hybrid DFT (HSE06) run on Cu₂TiSe₃ (space group C2/m, no. 12) finished: calculated band gap = 1.0 eV
DFT (r2SCAN) run on Nb₂MoRh₉ (space group P4/mmm, no. 123) finished: average imaginary part of the interband relative permittivity (800–2500 nm) = 49
DFT (r2SCAN) run on TaW₃Mo₈ (space group Immm, no. 71) finished: average QTAIM charge of Ta = 0.70 e, average QTAIM charge of W = -0.15 e, average QTAIM charge of Mo = -0.03 e
DFT (r2SCAN) run on CaGe(PO₄)₂ (space group C2/c, no. 15), (311) face finished: surface ionization potential = 8.0 eV
r²SCAN+rVV10 run on ZrS2 on Mo0.5W0.5Se2 finished: E_b = 15.68 meV/Å^2, interlayer separation = 3.408 angstrom, interface dipole potential step = 0.114 eV
r²SCAN+rVV10 run on R-3m Sb(0001) on P63mc GaN(11-20) (remark: this method failed a lab check: work of separation) finished: work of separation (WoS) = 0.60 J/m2
DFT (r2SCAN) run on Mn₄NiPt₅ (space group Pmmm, no. 47) finished: net magnetic moment μ = 0.0 Bohr magnetons per atom
DFT (r2SCAN) run on Sr₂Pt₃CuSb₄ (space group P4̄m2, no. 115) finished: Sr-4d N(E_F) per eV per Sr atom = 0.24, Pt-5d N(E_F) per eV per Pt atom = 0.28, Cu-3d N(E_F) per eV per Cu atom = 0.11, Sb-5s N(E_F) per eV per Sb atom = 0.055, Sb-5p N(E_F) per eV per Sb atom = 0.40
hybrid DFT (HSE06) run on PtZn (space group Pmmn, no. 59) finished: electronic density of states near the Fermi level (within about 0.4 eV) = 0.259 states/eV per atom
DFT (r2SCAN) run on ScMnP (space group Pnma, no. 62) finished: B_0 = 116 GPa
DFT (r2SCAN) run on Sr₂LaAu₃ (space group Cmmm, no. 65) finished: density of states at the Fermi energy = 0.69 per eV per atom
hybrid DFT (HSE06) run on RaPuF₆ (space group R3̄m, no. 166) finished: calculated band gap = 4.0 eV